First-principles data

| Compound | Symmetry | Method | Electronic permittivity by r2SCAN | measured |
|---|---|---|---|---|
| alpha-NaFeO2-type SrHfN<sub>2</sub> | - | DFT-r2SCAN | 8.62 | - |
| BeB<sub>12</sub>N<sub>2</sub> | C2/c | DFT-r2SCAN | 6.42 | - |
| AgGaO2 | Pna21 | DFT-r2SCAN | 4.77 | - |
| BiGaO<sub>3</sub> | Pcca | DFT-r2SCAN | 4.81 | - |
| CdGe2O5 | P-1 | DFT-r2SCAN | 3.88 | - |
| MgSe | I4/mcm | DFT-r2SCAN | 4.21 | MgSe (rock salt, Fm-3m): electronic permittivity = 5.9 |